According to r²SCAN+U, VO₂ [Pbca] (temperature: 300 K) (remark: These force constants put the top of the spectrum at 813 cm⁻¹, where frozen waves give 856, so the fit is doubtful) has a frequency ω at which the normalized cumulative κL reaches 50% of 102 cm⁻¹ and a frequency ω at which the normalized cumulative κL reaches 90% of 253 cm⁻¹.